compound, symmetry, method, result, experiment
LuAcS3, Pnma, r²SCAN+rVV10, volumetric mass density 7.00 g/cm^3; E_compound − E_competing phases 19 meV/atom; E_coh 6.01 eV per atom, -
LiBe2H5, P2, PBE, volumetric mass density 0.69 g/cm^3; E_compound − E_competing phases 27 meV/atom; E_coh 2.69 eV per atom, -
K3I2BrF10, Cmmm, PBE, volumetric mass density 2.32 g/cm^3; E_coh 3.02 eV per atom, -
SrSnAs2, P2/m, r²SCAN+rVV10, volumetric mass density 5.05 g/cm^3; E_compound − E_competing phases 169 meV/atom; E_coh 3.49 eV per atom; N(EF) 0.07 per eV per atom, -
TlAgHgTeSe, Pnma, r2SCAN, volumetric mass density 8.10 g/cm^3; E_compound − E_competing phases 33 meV/atom; E_coh 2.28 eV per atom, -
tetragonal BaSrMo₂O₆, P4/mmm, PBEsol, volumetric mass density 6.76 g/cm^3; N(EF) 0.36 per eV per atom, -
hexagonal Ti₄GeC₃, P6₃/mmc, r2SCAN, volumetric mass density 5.30 g/cm^3; E_compound − E_competing phases -3 meV/atom; E_coh 6.64 eV per atom; N(EF) 0.30 per eV per atom, -
orthorhombic MnThF₆, Cmmm, r2SCAN, volumetric mass density 6.93 g/cm^3; E_compound − E_competing phases 56 meV/atom; E_coh 5.61 eV per atom, -
Cs3CrSe3, P63/mcm, PBE, volumetric mass density 3.96 g/cm^3; E_compound − E_competing phases 57 meV/atom; E_coh 2.87 eV per atom, -
norbergite-type Al₃BO₆, -, BEEF-vdW, volumetric mass density 3.65 g/cm^3, -
CaIrCd2, Cmcm, r2SCAN, volumetric mass density 8.71 g/cm^3; E_coh 3.12 eV per atom; N(EF) 0.36 per eV per atom, -
monoclinic TbTh₂Al₆, C2/m, r2SCAN, volumetric mass density 6.29 g/cm^3; E_compound − E_competing phases 35 meV/atom; N(EF) 0.39 per eV per atom, -
triclinic Tl₂Hg₂Se₃S, P1, r²SCAN+rVV10, volumetric mass density 7.70 g/cm^3; E_compound − E_competing phases 35 meV/atom; E_coh 2.45 eV per atom, -
orthorhombic Ca₂PbCl₆, Immm, r²SCAN+rVV10, volumetric mass density 3.58 g/cm^3; E_compound − E_competing phases 42 meV/atom; E_coh 4.03 eV per atom, -
cubic Ti₂TcZn, Fm-3m, r2SCAN, volumetric mass density 7.16 g/cm^3; E_coh 4.67 eV per atom; N(EF) 0.64 per eV per atom, -
iridarsenite (iridium diarsenide), P2₁/c, r2SCAN, volumetric mass density 10.73 g/cm^3; E_compound − E_competing phases -115 meV/atom; E_coh 4.84 eV per atom, "density = 10.92 g/cm³ (arsenopyrite, 298 K)"
orthorhombic Cs₂ZnCoO₄, Cmc2₁, r2SCAN, volumetric mass density 4.88 g/cm^3; E_compound − E_competing phases 37 meV/atom; E_coh 3.84 eV per atom, -
Na2TiNiH6, P4/mmm, r²SCAN+rVV10, volumetric mass density 2.86 g/cm^3; E_compound − E_competing phases 169 meV/atom; E_coh 2.80 eV per atom; N(EF) 0.16 per eV per atom, -
AuCu3-type TmPt₃, -, r2SCAN, volumetric mass density 18.74 g/cm^3; N(EF) 0.72 per eV per atom, -
triclinic Mg₂BeH₆, P-1, r2SCAN, volumetric mass density 1.24 g/cm^3; E_compound − E_competing phases 28 meV/atom; E_coh 2.54 eV per atom, -
monoclinic SbBr₂F, Cm, r²SCAN+D4, volumetric mass density 4.26 g/cm^3, -
Zr4CoP, P4/mcc, r2SCAN, volumetric mass density 6.78 g/cm^3; E_compound − E_competing phases 117 meV/atom; E_coh 5.76 eV per atom; N(EF) 0.88 per eV per atom, -
ZnMn3Te4, I-42m, r²SCAN+rVV10, volumetric mass density 5.09 g/cm^3; E_coh 3.29 eV per atom, -
orthorhombic Pb₂CuF₆, Cmcm, r2SCAN, volumetric mass density 7.53 g/cm^3; E_coh 3.93 eV per atom, -
cubic Ti₃Ni, Pm-3n, PBE, volumetric mass density 5.56 g/cm^3; E_compound − E_competing phases 29 meV/atom; E_coh 5.35 eV per atom; N(EF) 1.50 per eV per atom, -
cubic GaCr₄Se₈, F-43m, r2SCAN, volumetric mass density 5.35 g/cm^3; E_compound − E_competing phases 4 meV/atom; E_coh 3.63 eV per atom; N(EF) 0.64 per eV per atom, -
tetragonal AgGaSiTe₄, I-4, r2SCAN, volumetric mass density 5.33 g/cm^3; E_compound − E_competing phases 6 meV/atom; E_coh 3.02 eV per atom, -
ScNi2Al, P63/mmc, r2SCAN, volumetric mass density 5.47 g/cm^3; E_compound − E_competing phases 40 meV/atom; E_coh 4.81 eV per atom; N(EF) 0.80 per eV per atom, -
rhombohedral NiV₂Br₆, R-3, r²SCAN+rVV10, volumetric mass density 4.81 g/cm^3; E_compound − E_competing phases 0 meV/atom; E_coh 3.72 eV per atom, -
EuMgPBr, P63mc, r²SCAN+rVV10, volumetric mass density 4.40 g/cm^3; E_compound − E_competing phases 90 meV/atom; E_coh 3.82 eV per atom, -
orthorhombic RbY₂AuTe₄, Cmcm, r2SCAN, volumetric mass density 6.06 g/cm^3; E_compound − E_competing phases 42 meV/atom; E_coh 4.02 eV per atom, -
rhombohedral NaNS₃, R-3c, PBEsol, volumetric mass density 2.416 g/cm^3; mean distance to the closest neighbouring atom 1.906 Å; a 6.725 Å; mean first-shell distance at the S site 1.677 Å, -